First-principles data

Calculations on CuW8 in No. 139 with MACE-MPA-0 (machine-learned potential) (remark: without LO-TO splitting) yield a top zone-centre optical mode of 166 cm^-1.
With DFT-HSE06, we obtain for Y3SBr7 in No. 156 a computed E_g (direct) of 4.29 eV and a computed fundamental gap including spin–orbit effects of 4.21 eV.
Calculations on Mg2Zn3Se4Te in No. 160 with MVS yield an average electron effective mass of 0.20 m0.
Calculations on SiMnSe4 in No. 12 with rVV10 yield a bulk modulus K of 41 GPa.